Task: estimate the r²SCAN shifted to the HSE06 gap result for AsPO5 (C2/c).
Answer: refractive index at 589 nm in a direction 4° from the a axis 1.78, b-axis refractive index at 589 nm 1.80 and RI at 589 nm (close to the ab-plane normal) 1.82

Task: estimate the DFT (r2SCAN) result for Ba8PdZn2 (No. 12).
Answer: electronic DOS at the Fermi energy 0.84 per eV per atom

Q: What does r²SCAN + SOC give for mobile electrons in Sr6CdSn(BO3)6 (No. 148)?
A: The thermopower S with 1e+18 carriers/cm³ at 600 K is -515 uV/K, the thermopower S with 1e+19 carriers/cm³ at 600 K is -319 uV/K and the thermopower S with 1e+20 carriers/cm³ at 600 K is -140 uV/K.

Task: estimate the hybrid DFT (HSE06) result for YNi4Ge (No. 65).
Answer: E_f -0.5 eV per atom

Q: What does DFT (r2SCAN) give for Pd5InAl2 (No. 139)?
A: The ⟨V_Bader⟩(Pd) is 18.7 Å^3, the ⟨V_Bader⟩(In) is 15.7 Å^3 and the ⟨V_Bader⟩(Al) is 5.5 Å^3.

Task: estimate the hybrid DFT (HSE06) result for a (0001)-oriented Ba3MgRu2O9 surface (No. 194) (half a layer of Mg termination above 3 O, from the bulk band edges).
Answer: surface electron affinity 2.3 eV

Task: estimate the DFT (r2SCAN) result for Cd2ZnSeS2 (No. 36).
Answer: volume 24 Å³/atom

Task: estimate the hybrid DFT (HSE06) result for Li on Zn's site next to Na on Zn's site in wurtzite ZnO (P63mc) (remark: Li_Zn probably holds its hole too weakly here; a level of Na_Zn may be missing).
Answer: pair binding energy for E_F = E_v + E_g/2 (isolated defects minus complex) -0.53 eV and pair binding energy for n-type limit, E_F = E_c (isolated defects minus complex) -0.53 eV